Simulation summary

trigonal MnRhAsO6 (No. 163) was studied in r2SCAN+U, where its principal EFG component V_zz at the Mn site equals 0.03 ×10²¹ V/m², its principal EFG component V_zz at the As site equals 1.99 ×10²¹ V/m², its EFG asymmetry parameter η at the As site equals 0.00, its absolute value of the nuclear quadrupole coupling constant of arsenic equals 15.0 MHz, its maximum arsenic nuclear quadrupole resonance (NQR) frequency equals 7.48 MHz and its principal EFG component V_zz at the O site equals -11.1 ×10²¹ V/m².
SrMg2BiSb (P3m1) was studied in r2SCAN+rVV10, where its phonon cut-off frequency ν_max equals 274 cm^-1, its highest zone-centre LO frequency equals 257 cm^-1, its mean vibrational frequency equals 140 cm^-1, its Debye temp. (from avg. phonon frequency) equals 269 K, its largest phonon band gap equals 33 cm^-1 and its vibrational energy at 0 K equals 26.1 meV atom⁻¹.
Within r²SCAN, monoclinic Ba4Ag2Au (No. 12) is found to have an elastic tensor component C11 of 36.0 GPa, an elastic tensor component C12 of 14.4 GPa, an elastic tensor component C13 of 13.5 GPa, an elastic tensor component C22 of 34.6 GPa, an elastic tensor component C23 of 14.6 GPa and an elastic tensor component C33 of 17.2 GPa.
Within r²SCAN, tetragonal Ti3PtGa2 (No. 123) is found to have a max. atomic-sphere spin moment m_s of 0.71 μB.